Simulation summary

Al4Au3PdBa2 [P-4m2]; DFT-r2SCAN; DOS(EF) 0.55 per eV per atom
Ag4RhSc5 [P4/mmm]; DFT-r2SCAN; DOS(EF) 0.68 per eV per atom
Ti3MnTe6 [R-3]; DFT-r2SCAN; DOS(EF) 0.49 per eV per atom
Ba2CoRhGa6 [R-3m]; DFT-r2SCAN; DOS(EF) 0.46 per eV per atom
IrPdZn5 [P4/mmm]; DFT-r2SCAN; DOS(EF) 0.31 per eV per atom
Ba2NiTe2F2 [P-4m2]; DFT-r2SCAN; DOS(EF) 0.42 per eV per atom
Pd15Fe4V [P4/mmm]; DFT-r2SCAN; DOS(EF) 0.52 per eV per atom
CuNi5Ge2 [Pbam]; DFT-r2SCAN; DOS(EF) 0.42 per eV per atom
Al2ZnMgSr [Imm2]; DFT-r2SCAN; DOS(EF) 0.35 per eV per atom
Zr2P3O12 [R-3c]; DFT-r2SCAN; DOS(EF) 0.48 per eV per atom
Zn2CuRh3 [Cmmm]; DFT-r2SCAN; DOS(EF) 1.03 per eV per atom
Nb2Co2Au [P4/mbm]; DFT-r2SCAN; DOS(EF) 0.60 per eV per atom
ReHg2F6 [P-31m]; r2SCAN+rVV10; DOS(EF) 0.37 per eV per atom
NiPrGe [Pnma]; DFT-r2SCAN; DOS(EF) 0.90 per eV per atom
SrAl2Sn2 [I4/mmm]; DFT-r2SCAN; DOS(EF) 0.21 per eV per atom
TiFeO4 [I-4m2]; r2SCAN+U; DOS(EF) 0.058 per eV per atom